We ran AMSET (r2SCAN's bands fitted to HSE06's, with spin-orbit coupling) on BeO (space group Pnnm) (temperature: 300, bands: hse06, carriers: holes, doping: 19) and found that its Fröhlich scattering fraction for holes in the impurity-free crystal at 300 K is 75 %, its σ (p = 10¹⁹ cm⁻³, 300 K, AMSET) is 40 S/cm and its Seebeck coefficient calculated with AMSET at 300 K and a hole concentration of 10¹⁹ cm⁻³ is 374 μV/K.
We ran r2SCAN on LaHI2 (space group P63/mmc) (temperature: 300, carriers: holes, doping: 19) and found that its Fröhlich scattering fraction for holes in the impurity-free crystal at 300 K is 92 %, its deformation potential constant for holes is 1.0 eV and its electronic contribution to the dielectric constant as entered in AMSET is 4.8.